First-principles data

Within r²SCAN+rVV10, Sr4Rh (Cmce) is found to have a centre-to-centre layer separation in the crystal of 7.38 Å and a minimum interlayer atom–atom distance of 4.35 Å.